DFT results

[r2SCAN] orthorhombic Sn₄Mn₄Sm₃ in Immm: unit cell volume = 510.0 Å³, number of atoms in the cell = 22
[r2SCAN+rVV10] HgIn2Se4 in Fd-3m: volume of the conventional unit cell = 1487 Å³, number of atoms in the cell = 56
[r2SCAN+SOC] orthorhombic Pt₂Ir₂Sr₄C₃N in Fmmm: volume of the conventional unit cell = 937.2 Å³, number of formula units Z = 4, volume per atom = 19.52 Å³
[AM05] hexagonal TiO₂ in P6₂22: conventional cell volume (9 atoms) = 177.2 Å³